{"formula": "P42/mnm SnO2(110) on I-42d MgGeP2(110)", "xc": "r²SCAN+rVV10", "work of separation [J/m²]": 1.81, "shortest distance across [Å]": 1.62, "interface dipole [eV]": 0.71}
{"formula": "Ir2W", "sg": "No. 63", "xc": "r2SCAN", "field gradient Vzz (W) [×10²¹ V/m²]": -5.46}
{"formula": "ordered Mg0.8Zn0.2Rh", "sg": "No. 123", "xc": "r²SCAN+SOC", "density of states within about 0.2 eV of the Fermi level [states/eV per atom]": 0.564}
{"formula": "CaCu2S2", "sg": "No. 141", "xc": "r2SCAN", "bulk over shear modulus": 2.41, "longitudinal sound speed [km/s]": 4.48, "transverse sound speed [km/s]": 2.32, "mean sound speed [km/s]": 2.59, "Debye temperature [K]": 286, "minimum lattice thermal conductivity [W/(m K)]": 0.70}
{"formula": "NbS3V", "sg": "No. 11", "xc": "r²SCAN+rVV10", "remark": "the magnetic order is undecided", "largest atomic moment [μB]": 1.59, "magnetisation [T]": 0.22, "size of the spin polarisation at Fermi level [%]": 48, "lead of parallel spins over the best other order [meV per magnetic atom]": 3}
{"formula": "Au2MgZn4", "sg": "No. 136", "xc": "r2SCAN", "interband ε2 (3 eV)": 11, "interband ε2 (5 eV)": 3.3}
{"formula": "Br4I2K2Th", "sg": "No. 139", "xc": "r²SCAN+rVV10", "mean electron mass [m_e]": 7.30}
{"formula": "Al2W5", "sg": "R-3m", "xc": "r2SCAN", "volume [Å³/atom]": 15.6}
{"formula": "La2Pd6AlB", "sg": "R-3m", "xc": "r2SCAN", "interband ε2 (3 eV)": 10, "interband ε2 (5 eV)": 7.6}
{"formula": "Br6Rb2S", "sg": "No. 225", "xc": "r²SCAN+rVV10", "theoretical band gap [eV]": 1.47}
{"formula": "Yb(SeO3)F", "sg": "P21/c", "xc": "r²SCAN shifted to the HSE06 gap", "onset of direct absorption at 1 per μm [eV]": 4.02, "theoretical onset above band gap [eV]": 0.04, "onset of direct absorption at 10 per μm [eV]": 4.14, "direct absorption at 589 nm [per μm]": 0.00, "efficiency of an ideal solar cell 0.5 μm thick by direct absorption [%]": 0.0}
{"formula": "Al3CuPd2", "sg": "No. 164", "xc": "r2SCAN", "field gradient Vzz (Pd) [×10²¹ V/m²]": 0.28, "field gradient's asymmetry (Pd)": 0.00, "quadrupole coupling size (Pd) [MHz]": 4.52, "highest NQR line (Pd) [MHz]": 1.36, "field gradient Vzz (Cu) [×10²¹ V/m²]": -0.37, "field gradient's asymmetry (Cu)": 0.00}
{"formula": "Rh2Sr2Zn (112)", "sg": "No. 71", "xc": "r2SCAN", "work function [eV]": 3.13}
{"formula": "TaCo5", "sg": "Cmmm", "xc": "LDA", "net moment [μB/atom]": 0.73}
{"formula": "KBOC", "sg": "No. 160", "xc": "r2SCAN", "hole mass (in the ab plane) [m_e]": 43, "hole mass (along c) [m_e]": 31}
{"formula": "Al2As5Ga2In", "sg": "No. 119", "xc": "HSE06", "volume [Å³/atom]": 24.0}